Calculated properties

K3NaAg2SbBi in Pm / HSE06 / volume of the unit cell: 270.0 Å³ / number of atoms in the cell: 8